Simulation summary

Within r2SCAN+rVV10, FrCl4 in P1 is found to have an energy above the hull (EAH) of 23 meV per atom, a ρ_calc of 3.56 g/cm3 and a ΔEf with SOC of -1.065 eV atom⁻¹. Within r2SCAN, trigonal BiMgPaO6 in P312 is found to have an energy above the hull (EAH) of 69 meV per atom, a cohesion energy of 5.54 eV atom⁻¹, a ρ_calc of 7.90 g/cm3 and a ΔEf with SOC of -2.452 eV atom⁻¹. Within r2SCAN, Li3TbDy2S6 in C2/m (remark: 4f levels left out) is found to have an energy above the hull (EAH) of 0.0 meV per atom and a ρ_calc of 4.72 g/cm3. rhombohedral NpTeO6 in R-3 was studied in r2SCAN, where its energy above the hull (EAH) equals 9 meV per atom, its cohesion energy equals 4.90 eV atom⁻¹, its ρ_calc equals 6.83 g/cm3 and its ΔEf with SOC equals -1.969 eV atom⁻¹.